LiCuO2 [R-3m] | harmonic phonons (r2SCAN+U, with PBEsol+U's Born charges) | ω_upper/ω_lower of the lowest-lying phonon gap (r2SCAN+U, 1 if none) 1 | phonon zero-point energy EZP from r2SCAN with a Hubbard U correction 67.2 meV atom⁻¹ | vibrational entropy at 298 K (r2SCAN+U) 63.2 J/(mol K) | harmonic lattice specific heat at T = 298 K at the r²SCAN+U level 76.8 J/(mol K) | harmonic volumetric heat capacity at 298 K (r2SCAN+U) 3.74 MJ/(m³·K)
CmPd3 [Pm-3m] | r2SCAN | distance to the convex hull 0.0 meV atom⁻¹ | atomisation energy per atom 4.85 eV/atom | Fermi-level density of states 0.25 per eV per atom | γ_bare 0.71 ×10⁻⁴ k_B/K per atom | calculated density 13.26 g/cm^3 | total moment μ_tot 0.00 μB per formula unit
Ag4Cu3F10 [I4/mmm] | r2SCAN | distance to the convex hull 49 meV atom⁻¹ | atomisation energy per atom 3.36 eV/atom | Fermi-level density of states 0.15 per eV per atom | γ_bare 5.9 mJ/(mol K²) | calculated density 6.21 g/cm^3
Sc4PtNi2Ga [R-3m] | PBEsol+DMFT | linear specific heat coefficient γ 13.440 mJ/(mol K²)
Ti4Ru5Si [P4/mmm] | r2SCAN | distance to the convex hull 67 meV atom⁻¹ | atomisation energy per atom 6.31 eV/atom | Fermi-level density of states 0.15 per eV per atom | γ_bare 3.6 mJ/(mol K²) | calculated density 8.61 g/cm^3
Ca4YO(BO3)3 [Cm] | r2SCAN | heat capacity at 50 K and constant volume 41 J/(mol K) | heat capacity at 100 K and constant volume 130 J/(mol K) | heat capacity at 200 K and constant volume 247 J/(mol K) | heat capacity at 298 K and constant volume 308 J/(mol K) | heat capacity at 600 K and constant volume 391 J/(mol K) | heat capacity at 1000 K and constant volume 425 J/(mol K)
TiPdIn [P-62m] | PBEsol+DMFT | linear specific heat coefficient γ 8.556 mJ/(mol K²)
VCoNi [Cmcm] | r2SCAN | distance to the convex hull 42 meV atom⁻¹ | atomisation energy per atom 4.81 eV/atom | Fermi-level density of states 0.45 per eV per atom | γ_bare 3.21 mJ/(mol K²) | calculated density 8.24 g/cm^3
ZnSn2F6 [P21/c] | r2SCAN | 50 K vibrational entropy 46.8 J/(mol K) | 100 K vibrational entropy 108.9 J/(mol K) | 200 K vibrational entropy 211.5 J/(mol K) | 298 K vibrational entropy 286.2 J/(mol K) | 600 K vibrational entropy 433.8 J/(mol K) | 1000 K vibrational entropy 545.4 J/(mol K)
Y2Ag7 [Cmcm] | r2SCAN | distance to the convex hull 27 meV atom⁻¹ | atomisation energy per atom 3.36 eV/atom | Fermi-level density of states 0.65 per eV per atom | γ_bare 13.86 mJ/(mol K²) | calculated density 8.62 g/cm^3
CaEu2UO6 [P21/c] | r2SCAN | distance to the convex hull 6 meV atom⁻¹ | atomisation energy per atom 6.35 eV/atom | Fermi-level density of states 1.10 per eV per atom | γ_bare 25.9 mJ/(mol K²) | calculated density 7.56 g/cm^3 | energy of formation including the spin-orbit interaction -3.476 eV/atom
Ti3Ni2Pd2As4 [Pm] | r2SCAN | distance to the convex hull 13 meV atom⁻¹ | atomisation energy per atom 4.66 eV/atom | Fermi-level density of states 0.17 per eV per atom | γ_bare 4.3 mJ/(mol K²) | calculated density 7.46 g/cm^3
BaCaPd [P21/m] | r2SCAN | distance to the convex hull 68 meV atom⁻¹ | atomisation energy per atom 3.17 eV/atom | Fermi-level density of states 0.44 per eV per atom | γ_bare 3.12 mJ/(mol K²) | calculated density 4.57 g/cm^3
Co4CuNiAl2 [Cmmm] | PBEsol+DMFT | linear specific heat coefficient γ 78.360 mJ/(mol K²)
Be4FeGe [F-43m] | PBEsol+DMFT | linear specific heat coefficient γ 1.644 mJ/(mol K²)
Sc6MgRh5 [Immm] | r2SCAN | distance to the convex hull 29 meV atom⁻¹ | atomisation energy per atom 5.30 eV/atom | Fermi-level density of states 0.44 per eV per atom | γ_bare 12.5 mJ/(mol K²) | calculated density 6.49 g/cm^3
Ta2Ru [P-3m1] | PBEsol+DMFT | linear specific heat coefficient γ 2.850 mJ/(mol K²)
SrLaIr2Ga2 [P-3m1] | r2SCAN | distance to the convex hull 20 meV atom⁻¹ | atomisation energy per atom 4.99 eV/atom | Fermi-level density of states 0.61 per eV per atom | γ_bare 8.64 mJ/(mol K²) | calculated density 9.03 g/cm^3 | energy of formation including the spin-orbit interaction -0.692 eV/atom
V2Au3 [P4/nmm] | r2SCAN | distance to the convex hull 33 meV atom⁻¹ | atomisation energy per atom 4.05 eV/atom | Fermi-level density of states 0.50 per eV per atom | γ_bare 5.85 mJ/(mol K²) | calculated density 14 g/cm^3 | energy of formation including the spin-orbit interaction -0.153 eV/atom
Ti4CN2O [P2/m] | PBEsol+DMFT | linear specific heat coefficient γ 8.120 mJ/(mol K²)
AgPt [P4/nmm] | PET-OMAD-S (machine-learned potential) | lowest Γ-point phonon frequency excluding acoustic modes (imaginary reported as negative) 75.54 cm^-1 | mean coefficient of linear thermal expansion at room temperature 12.20 ppm/°C | heat-capacity-weighted average of the mode Grüneisen parameters at room temperature 2.408 | heat capacity Cp at room temperature 49.64 J/(mol K) | S at 298.15 K 80.52 J/(mol K)
La6Sn2SbTe3 [C2/m] | r2SCAN+rVV10 | distance to the convex hull 5 meV atom⁻¹ | atomisation energy per atom 5.09 eV/atom | Fermi-level density of states 0.24 per eV per atom | γ_bare 7.0 mJ/(mol K²) | calculated density 6.26 g/cm^3 | energy of formation including the spin-orbit interaction -1.535 eV/atom
CaSb3 [C2/m] | r2SCAN+rVV10 | distance to the convex hull 31 meV atom⁻¹ | atomisation energy per atom 3.17 eV/atom | Fermi-level density of states 0.18 per eV per atom | γ_bare 1.72 mJ/(mol K²) | calculated density 5.64 g/cm^3 | energy of formation including the spin-orbit interaction -0.518 eV/atom
PtCuAsO [P4/nmm] | PBEsol+DMFT | linear specific heat coefficient γ 3.064 mJ/(mol K²)
MoW3Ir2Ni2 [Fmm2] | PBEsol+DMFT | linear specific heat coefficient γ 14.696 mJ/(mol K²)
V2CSn MAX phase | PBEsol+DMFT | linear specific heat coefficient γ 8.508 mJ/(mol K²)
vanadium(IV) sulfide (VS2) [P63/mmc] | r2SCAN+rVV10, harmonic (remark: relaxed again to a volume 9% larger than its try's) | upper-to-lower edge frequency ratio of the lowest phonon band gap (r2SCAN, 1 if no gap) 1 | r2SCAN zero-point vibrational energy 51.1 meV atom⁻¹ | entropy of lattice vibrations at 298 K at the r2SCAN level 66.0 J/(mol K)
Ti6Al3C2N [P6322] | PBEsol+DMFT | linear specific heat coefficient γ 11.54 mJ/(mol K²)
SrCaSn4 [F-43m] | r2SCAN | distance to the convex hull 175 meV atom⁻¹ | atomisation energy per atom 3.22 eV/atom | Fermi-level density of states 0.26 per eV per atom | γ_bare 3.72 mJ/(mol K²) | calculated density 5.65 g/cm^3 | energy of formation including the spin-orbit interaction -0.399 eV/atom
Ba3LaFe2O9 [P-3m1] | r2SCAN+U | distance to the convex hull 76 meV atom⁻¹ | Fermi-level density of states 0.17 per eV per atom | γ_bare 6.0 mJ/(mol K²) | calculated density 6.30 g/cm^3
BiGaCr2S6 [P21/m] | r2SCAN | 50 K vibrational entropy 28 J/(mol K) | 100 K vibrational entropy 82 J/(mol K) | 200 K vibrational entropy 193 J/(mol K) | 298 K vibrational entropy 277 J/(mol K) | 600 K vibrational entropy 441 J/(mol K) | 1000 K vibrational entropy 567 J/(mol K)
Zr2Pd9Sn [P4/mmm] | r2SCAN | distance to the convex hull 0.0 meV atom⁻¹ | atomisation energy per atom 5.03 eV/atom | Fermi-level density of states 0.17 per eV per atom | γ_bare 4.7 mJ/(mol K²) | calculated density 10.9 g/cm^3 | energy of formation including the spin-orbit interaction -0.731 eV/atom